Computed values

r2SCAN+SOC run on TaFeRuPt (Pmmm) finished: orbital moments (spins along b, Ta) = -0.025 μB, orbital moments (spins along a, Ta) = -0.025 μB, orbital moments (spins along a, Fe) = 0.063 μB
r2SCAN+SOC run on orthorhombic CuCrRhSe4 (Imma) finished: orbital moments (spins along c, Cu) = 0.008 μB, orbital moments (spins along c, Rh) = 0.002 μB, orbital moments (spins along b, Cu) = 0.009 μB, orbital moments (spins along b, Rh) = 0.012 μB
r2SCAN+SOC run on rhombohedral Y3FeCo6Ni2 (R-3m) finished: orbital moments (spins along c, Co) = 0.087 μB, orbital moments (spins along c, Ni) = 0.042 μB, orbital moments (spins along a, Fe) = 0.055 μB, orbital moments (spins along a, Co) = 0.081 μB, orbital moments (spins along a, Ni) = 0.044 μB
r2SCAN+SOC run on cubic Fe3Sb (Fm-3m) finished: orbital moments (spins along a, Sb) = 0.004 μB